First-principles data

Within DFT (r2SCAN), Mg2Al3CrS8 (R-3m) (for T = 600 K) is found to have a frequency at 50% cumulative lattice thermal conductivity of 70 cm^-1 and a frequency at 90% cumulative lattice thermal conductivity of 220 cm^-1.